Computed values

monoclinic ordered RbI₀.₆Br₀.₄ in #12; r²SCAN shifted to the HSE06 gap + spin-orbit coupling; RI (long-wavelength limit): 1.67; high-frequency relative permittivity: 2.78; refractive index at 589 nm: 1.70; static electronic birefringence: 0.002; 589 nm birefringence: 0.003; Abbe number: 29